Computed values

1. TaO₂F (space group Cc): DFT-r2SCAN hole mass (normal to the bc plane) 1.6 m_e, hole mass (along b) 2.2 m_e, hole mass (along c) 2.5 m_e
2. Ba₂Hf₃S₈ (space group C2/m): r2SCAN+rVV10 hole mass (along b) 1.1 m_e, hole mass (at 3° from c) 1.5 m_e, hole mass (at 3° from the normal to the bc plane) 11 m_e
3. Ba₂LaAg₅O₆ (space group C2/m): DFT-r2SCAN hole mass (at 14° from a) 0.89 m_e, hole mass (at 14° from the normal to the ab plane) 1.9 m_e, hole mass (along b) 14 m_e
4. TiP₂O₇ (space group P2₁/c): DFT-r2SCAN hole mass (at 2° from a) 4.8 m_e, hole mass (at 2° from the normal to the ab plane) 48 m_e
5. K₂Pu₃O₈(SeO₃)₂ (space group P-1): DFT-r2SCAN hole mass (at 6° from [111]) 3.2 m_e, hole mass (at 10° from [1−1−1]) 11 m_e
6. Rb₂WCl₄F₂ (space group C2/m): r2SCAN+U+rVV10 hole mass (at 2° from a) 6.0 m_e, hole mass (along b) 15 m_e
7. SrCuTeF (space group P4/nmm): DFT-r2SCAN hole mass (in the ab plane) 0.50 m_e
8. FrRb₂Au₃P₂ (space group R-3m): r2SCAN+rVV10 hole mass (in the ab plane) 0.84 m_e, hole mass (along c) 0.64 m_e
9. Np₂O₂S (space group P-3m1): DFT-r2SCAN hole mass (in the ab plane) 7.0 m_e, hole mass (along c) 12 m_e
10. MgMnSnO4 (space group Imma): r2SCAN+U hole mass (along a) 1.6 m_e, hole mass (along b) 2.4 m_e
11. TlBe₂F₅ (space group C2/c): DFT-r2SCAN hole mass (along a) 2.4 m_e, hole mass (along b) 3.2 m_e
12. K₃LiNiO₄ (space group C2/c): r2SCAN+U hole mass (at 6° from the normal to the bc plane) 5.0 m_e, hole mass (at 6° from c) 29 m_e